- Sc-Au-Ga compound Sc3AuGa2 (P4/mmm): DFT (r2SCAN) energy above hull 36 meV/atom, cohesive energy 4.24 eV/atom, states at Fermi level 0.57 per eV per atom, unenhanced Sommerfeld coefficient 8.04 mJ/(mol K²), density 6.88 g/cm³, formation energy with spin-orbit coupling -0.719 eV/atom
- As3C3Nb4Zr2 (C2/c): DFT (r2SCAN) energy above hull 9 meV/atom, cohesive energy 6.61 eV/atom, states at Fermi level 0.25 per eV per atom, unenhanced Sommerfeld coefficient 7.0 mJ/(mol K²), density 7.53 g/cm³
- palladium chromium sulfide PdCr2S4 (Fd-3m): DFT (r2SCAN) energy above hull 83 meV/atom, cohesive energy 4.07 eV/atom, states at Fermi level 0.43 per eV per atom, unenhanced Sommerfeld coefficient 7.14 mJ/(mol K²), density 4.54 g/cm³
- As2Hf3Sb2Zr (P3m1): DFT (r2SCAN) energy above hull 0.0 meV/atom, cohesive energy 5.43 eV/atom, states at Fermi level 0.25 per eV per atom, unenhanced Sommerfeld coefficient 4.72 mJ/(mol K²), density 9.69 g/cm³, formation energy with spin-orbit coupling -0.978 eV/atom
- Y-Au-Cd compound YAu2Cd (Fm-3m): DFT (r2SCAN) energy above hull 0.0 meV/atom, cohesive energy 3.73 eV/atom, states at Fermi level 0.48 per eV per atom, unenhanced Sommerfeld coefficient 4.56 mJ/(mol K²), density 11.89 g/cm³, formation energy with spin-orbit coupling -0.727 eV/atom
- BSe5Ta4 (C2/m): DFT (r2SCAN) energy above hull 0.0 meV/atom, cohesive energy 5.98 eV/atom, states at Fermi level 0.21 per eV per atom, unenhanced Sommerfeld coefficient 4.9 mJ/(mol K²), density 9.58 g/cm³, formation energy with spin-orbit coupling -0.917 eV/atom
- V-Rh-Pd compound V2RhPd3 (Pmm2): DFT (r2SCAN) energy above hull 43 meV/atom, cohesive energy 4.81 eV/atom, states at Fermi level 0.75 per eV per atom, unenhanced Sommerfeld coefficient 10.56 mJ/(mol K²), density 10.23 g/cm³
- Hf-Zr-Mo-Cu compound HfZrMoCu (F-43m): DFT (r2SCAN) energy above hull 82 meV/atom, cohesive energy 5.47 eV/atom, states at Fermi level 0.66 per eV per atom, unenhanced Sommerfeld coefficient 6.24 mJ/(mol K²), density 10.09 g/cm³, formation energy with spin-orbit coupling -0.076 eV/atom
- Mg-Zr-Zn compound Mg2ZrZn (P4mm): DFT (r2SCAN) energy above hull 43 meV/atom, cohesive energy 2.76 eV/atom, states at Fermi level 0.49 per eV per atom, unenhanced Sommerfeld coefficient 4.64 mJ/(mol K²), density 4.24 g/cm³
- Ba-Ag-Zn-Sn compound Ba2Ag6ZnSn (R-3m): DFT (r2SCAN) energy above hull 81 meV/atom, cohesive energy 2.81 eV/atom, states at Fermi level 0.33 per eV per atom, unenhanced Sommerfeld coefficient 7.7 mJ/(mol K²), density 7.07 g/cm³, formation energy with spin-orbit coupling -0.211 eV/atom
- V-Mo compound V3Mo8 (C2/m): DFT (r2SCAN) energy above hull 3 meV/atom, cohesive energy 5.48 eV/atom, states at Fermi level 0.51 per eV per atom, unenhanced Sommerfeld coefficient 13.3 mJ/(mol K²), density 9.31 g/cm³
- La-Au-Zn compound La5AuZn4 (P4/mmm): DFT (r2SCAN) energy above hull 7 meV/atom, cohesive energy 3.33 eV/atom, states at Fermi level 0.89 per eV per atom, unenhanced Sommerfeld coefficient 20.9 mJ/(mol K²), density 7.22 g/cm³, formation energy with spin-orbit coupling -0.439 eV/atom